Calculated properties

According to DFT-r2SCAN, Mn₃ZnC in Pm-3m, cubic (remark: the magnetic order is undecided) has an absolute spin polarisation at the Fermi level of 13 % and an E(lowest non-FM order) − E(FM) of 2 meV per magnetic atom.